Computed values

Crystal	Symmetry	Method	Result
Mg<sub>3</sub>LaSb<sub>3</sub>	No. 148	r2SCAN+rVV10	cell volume V (hexagonal axes) 1294 Å³; number of atoms in the cell 42; volume per atom 30.81 Å³
CoFeMn<sub>2</sub>Y<sub>2</sub>Ge<sub>4</sub>	No. 21	r2SCAN+rVV10	volume of the conventional unit cell 338.4 Å³; number of formula units Z 2